Calculated properties

## YMgCuP2 (P3m1)
DFT (r2SCAN) results
molar heat capacity at constant volume at 50 K: 27.5 J/(mol K)
molar heat capacity at constant volume at 100 K: 65.0 J/(mol K)
molar heat capacity at constant volume at 200 K: 101.0 J/(mol K)
molar heat capacity at constant volume at 298 K: 112.5 J/(mol K)
molar heat capacity at constant volume at 600 K: 121.5 J/(mol K)
molar heat capacity at constant volume at 1000 K: 123.5 J/(mol K)

## TlCoPaS3 (Cmcm)
DFT (r2SCAN) results
molar heat capacity at constant volume at 50 K: 55.2 J/(mol K)
molar heat capacity at constant volume at 100 K: 94.8 J/(mol K)
molar heat capacity at constant volume at 200 K: 129.6 J/(mol K)
molar heat capacity at constant volume at 298 K: 139.8 J/(mol K)
molar heat capacity at constant volume at 600 K: 147.0 J/(mol K)
molar heat capacity at constant volume at 1000 K: 148.8 J/(mol K)

## Fe2Si (P-3m1, #164)
DFT (r2SCAN) results
molar heat capacity at constant volume at 50 K: 4.2 J/(mol K)
molar heat capacity at constant volume at 100 K: 24.9 J/(mol K)
molar heat capacity at constant volume at 200 K: 53.7 J/(mol K)
molar heat capacity at constant volume at 298 K: 63.9 J/(mol K)
molar heat capacity at constant volume at 600 K: 72.0 J/(mol K)
molar heat capacity at constant volume at 1000 K: 73.8 J/(mol K)

## MgCoGaO4 (P4_122, #91)
r2SCAN+U results
molar heat capacity at constant volume at 50 K: 7.0 J/(mol K)
molar heat capacity at constant volume at 100 K: 31.5 J/(mol K)
molar heat capacity at constant volume at 200 K: 86.1 J/(mol K)
molar heat capacity at constant volume at 298 K: 121.1 J/(mol K)
molar heat capacity at constant volume at 600 K: 157.5 J/(mol K)
molar heat capacity at constant volume at 1000 K: 168.0 J/(mol K)

## SrTcO3 (Pnma, #62)
DFT (r2SCAN) results
molar heat capacity at constant volume at 50 K: 16.5 J/(mol K)
molar heat capacity at constant volume at 100 K: 45.5 J/(mol K)
molar heat capacity at constant volume at 200 K: 82.5 J/(mol K)
molar heat capacity at constant volume at 298 K: 99.5 J/(mol K)
molar heat capacity at constant volume at 600 K: 117.0 J/(mol K)
molar heat capacity at constant volume at 1000 K: 121.5 J/(mol K)

## SrSi2O5 (Cmce, #64)
DFT (r2SCAN) results
molar heat capacity at constant volume at 50 K: 12.8 J/(mol K)
molar heat capacity at constant volume at 100 K: 40.0 J/(mol K)
molar heat capacity at constant volume at 200 K: 92.8 J/(mol K)
molar heat capacity at constant volume at 298 K: 128.8 J/(mol K)
molar heat capacity at constant volume at 600 K: 174.4 J/(mol K)
molar heat capacity at constant volume at 1000 K: 189.6 J/(mol K)

## Ba2Gd(BO3)2Cl (P2_1/m, #11)
DFT (r2SCAN) results
molar heat capacity at constant volume at 50 K: 64 J/(mol K)
molar heat capacity at constant volume at 100 K: 126 J/(mol K)
molar heat capacity at constant volume at 200 K: 185 J/(mol K)
molar heat capacity at constant volume at 298 K: 216 J/(mol K)
molar heat capacity at constant volume at 600 K: 264 J/(mol K)
molar heat capacity at constant volume at 1000 K: 284 J/(mol K)

## hexagonal ZnIn2S4 (P-3m1)
r2SCAN+rVV10 results
molar heat capacity at constant volume at 50 K: 51.8 J/(mol K)
molar heat capacity at constant volume at 100 K: 98.7 J/(mol K)
molar heat capacity at constant volume at 200 K: 144.9 J/(mol K)
molar heat capacity at constant volume at 298 K: 159.6 J/(mol K)
molar heat capacity at constant volume at 600 K: 170.8 J/(mol K)
molar heat capacity at constant volume at 1000 K: 172.9 J/(mol K)

## CuIn4SnS8 (R3m, #160)
DFT (r2SCAN) results
molar heat capacity at constant volume at 50 K: 102 J/(mol K)
molar heat capacity at constant volume at 100 K: 209 J/(mol K)
molar heat capacity at constant volume at 200 K: 298 J/(mol K)
molar heat capacity at constant volume at 298 K: 325 J/(mol K)
molar heat capacity at constant volume at 600 K: 343 J/(mol K)
molar heat capacity at constant volume at 1000 K: 347 J/(mol K)

## KGdTe4 (P4/nbm, #125)
r2SCAN+rVV10 results
molar heat capacity at constant volume at 50 K: 82.8 J/(mol K)
molar heat capacity at constant volume at 100 K: 125.4 J/(mol K)
molar heat capacity at constant volume at 200 K: 142.8 J/(mol K)
molar heat capacity at constant volume at 298 K: 146.4 J/(mol K)
molar heat capacity at constant volume at 600 K: 148.8 J/(mol K)
molar heat capacity at constant volume at 1000 K: 149.4 J/(mol K)

## cubic Ti2C
DFT (r2SCAN) results
molar heat capacity at constant volume at 50 K: 3.9 J/(mol K)
molar heat capacity at constant volume at 100 K: 19.5 J/(mol K)
molar heat capacity at constant volume at 200 K: 43.5 J/(mol K)
molar heat capacity at constant volume at 298 K: 56.1 J/(mol K)
molar heat capacity at constant volume at 600 K: 69.0 J/(mol K)
molar heat capacity at constant volume at 1000 K: 72.6 J/(mol K)

## Pb2O3 (Cmcm, #63)
r2SCAN+rVV10 results
molar heat capacity at constant volume at 50 K: 31.5 J/(mol K)
molar heat capacity at constant volume at 100 K: 57.5 J/(mol K)
molar heat capacity at constant volume at 200 K: 92.5 J/(mol K)
molar heat capacity at constant volume at 298 K: 107.0 J/(mol K)
molar heat capacity at constant volume at 600 K: 120.0 J/(mol K)
molar heat capacity at constant volume at 1000 K: 123.0 J/(mol K)
experiment: Pb2O3 (P21/c): heat capacity 107.7 J/(mol K) (298.15 K)

## In2(CN2)3 (R-3c, #167)
DFT (r2SCAN) results
molar heat capacity at constant volume at 50 K: 31 J/(mol K)
molar heat capacity at constant volume at 100 K: 81 J/(mol K)
molar heat capacity at constant volume at 200 K: 144 J/(mol K)
molar heat capacity at constant volume at 298 K: 178 J/(mol K)
molar heat capacity at constant volume at 600 K: 224 J/(mol K)
molar heat capacity at constant volume at 1000 K: 250 J/(mol K)

## CaPtSi3 (I4mm, #107)
DFT (r2SCAN) results
molar heat capacity at constant volume at 50 K: 25.0 J/(mol K)
molar heat capacity at constant volume at 100 K: 62.5 J/(mol K)
molar heat capacity at constant volume at 200 K: 100.0 J/(mol K)
molar heat capacity at constant volume at 298 K: 112.0 J/(mol K)
molar heat capacity at constant volume at 600 K: 121.5 J/(mol K)
molar heat capacity at constant volume at 1000 K: 123.5 J/(mol K)

## Na2ZnSn2S6 (Fdd2)
r2SCAN+rVV10 results
molar heat capacity at constant volume at 50 K: 84 J/(mol K)
molar heat capacity at constant volume at 100 K: 158 J/(mol K)
molar heat capacity at constant volume at 200 K: 228 J/(mol K)
molar heat capacity at constant volume at 298 K: 251 J/(mol K)
molar heat capacity at constant volume at 600 K: 268 J/(mol K)
molar heat capacity at constant volume at 1000 K: 272 J/(mol K)

## SrAl2(P2O7)2 (P-1, #2)
DFT (r2SCAN) results
molar heat capacity at constant volume at 50 K: 38 J/(mol K)
molar heat capacity at constant volume at 100 K: 109 J/(mol K)
molar heat capacity at constant volume at 200 K: 237 J/(mol K)
molar heat capacity at constant volume at 298 K: 321 J/(mol K)
molar heat capacity at constant volume at 600 K: 443 J/(mol K)
molar heat capacity at constant volume at 1000 K: 489 J/(mol K)

## RbV(SO4)2 (R-3, #148)
r2SCAN+U results
molar heat capacity at constant volume at 50 K: 44 J/(mol K)
molar heat capacity at constant volume at 100 K: 94 J/(mol K)
molar heat capacity at constant volume at 200 K: 155 J/(mol K)
molar heat capacity at constant volume at 298 K: 196 J/(mol K)
molar heat capacity at constant volume at 600 K: 257 J/(mol K)
molar heat capacity at constant volume at 1000 K: 282 J/(mol K)

## AgZnGaS3 (Cm, #8)
DFT (r2SCAN) results
molar heat capacity at constant volume at 50 K: 44.4 J/(mol K)
molar heat capacity at constant volume at 100 K: 82.2 J/(mol K)
molar heat capacity at constant volume at 200 K: 122.4 J/(mol K)
molar heat capacity at constant volume at 298 K: 135.6 J/(mol K)
molar heat capacity at constant volume at 600 K: 145.8 J/(mol K)
molar heat capacity at constant volume at 1000 K: 148.2 J/(mol K)

## Cu2HgSiSe4 (Pmn21)
DFT (r2SCAN) results
molar heat capacity at constant volume at 50 K: 76.0 J/(mol K)
molar heat capacity at constant volume at 100 K: 133.6 J/(mol K)
molar heat capacity at constant volume at 200 K: 174.4 J/(mol K)
molar heat capacity at constant volume at 298 K: 187.2 J/(mol K)
molar heat capacity at constant volume at 600 K: 196.0 J/(mol K)
molar heat capacity at constant volume at 1000 K: 198.4 J/(mol K)

## La2CuZnAs2O2 (P-4m2, #115)
DFT (r2SCAN) results
molar heat capacity at constant volume at 50 K: 59.2 J/(mol K)
molar heat capacity at constant volume at 100 K: 118.4 J/(mol K)
molar heat capacity at constant volume at 200 K: 165.6 J/(mol K)
molar heat capacity at constant volume at 298 K: 181.6 J/(mol K)
molar heat capacity at constant volume at 600 K: 194.4 J/(mol K)
molar heat capacity at constant volume at 1000 K: 197.6 J/(mol K)

## AgZnInSe3 (Cm, #8)
r2SCAN+rVV10 results
molar heat capacity at constant volume at 50 K: 62.4 J/(mol K)
molar heat capacity at constant volume at 100 K: 108.0 J/(mol K)
molar heat capacity at constant volume at 200 K: 136.2 J/(mol K)
molar heat capacity at constant volume at 298 K: 143.4 J/(mol K)
molar heat capacity at constant volume at 600 K: 148.2 J/(mol K)
molar heat capacity at constant volume at 1000 K: 148.8 J/(mol K)

## K2Zr(NH2)6 (R-3c, #167)
DFT (r2SCAN) results
molar heat capacity at constant volume at 50 K: 67 J/(mol K)
molar heat capacity at constant volume at 100 K: 128 J/(mol K)
molar heat capacity at constant volume at 200 K: 218 J/(mol K)
molar heat capacity at constant volume at 298 K: 279 J/(mol K)
molar heat capacity at constant volume at 600 K: 363 J/(mol K)
molar heat capacity at constant volume at 1000 K: 414 J/(mol K)

## LaBiO3 (Pnma, #62)
DFT (r2SCAN) results
molar heat capacity at constant volume at 50 K: 31.5 J/(mol K)
molar heat capacity at constant volume at 100 K: 61.5 J/(mol K)
molar heat capacity at constant volume at 200 K: 94.5 J/(mol K)
molar heat capacity at constant volume at 298 K: 108.5 J/(mol K)
molar heat capacity at constant volume at 600 K: 120.0 J/(mol K)
molar heat capacity at constant volume at 1000 K: 123.0 J/(mol K)

## BaMg2Al2N4 (Cm)
DFT (r2SCAN) results
molar heat capacity at constant volume at 50 K: 18.0 J/(mol K)
molar heat capacity at constant volume at 100 K: 53.1 J/(mol K)
molar heat capacity at constant volume at 200 K: 121.5 J/(mol K)
molar heat capacity at constant volume at 298 K: 162.0 J/(mol K)
molar heat capacity at constant volume at 600 K: 205.2 J/(mol K)
molar heat capacity at constant volume at 1000 K: 216.9 J/(mol K)

## monazite-type BiPO4
DFT (r2SCAN) results
molar heat capacity at constant volume at 50 K: 24.0 J/(mol K)
molar heat capacity at constant volume at 100 K: 50.4 J/(mol K)
molar heat capacity at constant volume at 200 K: 82.8 J/(mol K)
molar heat capacity at constant volume at 298 K: 102.6 J/(mol K)
molar heat capacity at constant volume at 600 K: 131.4 J/(mol K)
molar heat capacity at constant volume at 1000 K: 142.2 J/(mol K)

## Tm3PbC (Pm-3m, #221)
DFT (r2SCAN) results
molar heat capacity at constant volume at 50 K: 55.5 J/(mol K)
molar heat capacity at constant volume at 100 K: 85.5 J/(mol K)
molar heat capacity at constant volume at 200 K: 106.0 J/(mol K)
molar heat capacity at constant volume at 298 K: 114.5 J/(mol K)
molar heat capacity at constant volume at 600 K: 122.0 J/(mol K)
molar heat capacity at constant volume at 1000 K: 123.5 J/(mol K)

## Mg2Ga2Se3S2 (P-3m1, #164)
r2SCAN+rVV10 results
molar heat capacity at constant volume at 50 K: 55.8 J/(mol K)
molar heat capacity at constant volume at 100 K: 126.9 J/(mol K)
molar heat capacity at constant volume at 200 K: 187.2 J/(mol K)
molar heat capacity at constant volume at 298 K: 206.1 J/(mol K)
molar heat capacity at constant volume at 600 K: 219.6 J/(mol K)
molar heat capacity at constant volume at 1000 K: 222.3 J/(mol K)

## CuGaRhO4 (P4_122, #91)
DFT (r2SCAN) results
molar heat capacity at constant volume at 50 K: 18.9 J/(mol K)
molar heat capacity at constant volume at 100 K: 50.4 J/(mol K)
molar heat capacity at constant volume at 200 K: 102.9 J/(mol K)
molar heat capacity at constant volume at 298 K: 133.0 J/(mol K)
molar heat capacity at constant volume at 600 K: 162.4 J/(mol K)
molar heat capacity at constant volume at 1000 K: 170.1 J/(mol K)

## LiHo3Ge2O8F2 (C2/c, #15)
DFT (r2SCAN) results
molar heat capacity at constant volume at 50 K: 54 J/(mol K)
molar heat capacity at constant volume at 100 K: 139 J/(mol K)
molar heat capacity at constant volume at 200 K: 251 J/(mol K)
molar heat capacity at constant volume at 298 K: 309 J/(mol K)
molar heat capacity at constant volume at 600 K: 370 J/(mol K)
molar heat capacity at constant volume at 1000 K: 387 J/(mol K)

## OsOCl2 (Immm, #71)
r2SCAN+rVV10 results
molar heat capacity at constant volume at 50 K: 16.4 J/(mol K)
molar heat capacity at constant volume at 100 K: 41.6 J/(mol K)
molar heat capacity at constant volume at 200 K: 70.8 J/(mol K)
molar heat capacity at constant volume at 298 K: 82.8 J/(mol K)
molar heat capacity at constant volume at 600 K: 94.4 J/(mol K)
molar heat capacity at constant volume at 1000 K: 97.6 J/(mol K)

## anti-Th3P4-type Nd4Sb3
r2SCAN+rVV10 results
molar heat capacity at constant volume at 50 K: 92.4 J/(mol K)
molar heat capacity at constant volume at 100 K: 144.9 J/(mol K)
molar heat capacity at constant volume at 200 K: 165.9 J/(mol K)
molar heat capacity at constant volume at 298 K: 170.8 J/(mol K)
molar heat capacity at constant volume at 600 K: 173.6 J/(mol K)
molar heat capacity at constant volume at 1000 K: 174.3 J/(mol K)

## NaBNH5 (Pbca, #61)
r2SCAN+rVV10 results
molar heat capacity at constant volume at 50 K: 18.4 J/(mol K)
molar heat capacity at constant volume at 100 K: 41.6 J/(mol K)
molar heat capacity at constant volume at 200 K: 67.2 J/(mol K)
molar heat capacity at constant volume at 298 K: 85.6 J/(mol K)
molar heat capacity at constant volume at 600 K: 126.4 J/(mol K)
molar heat capacity at constant volume at 1000 K: 156.0 J/(mol K)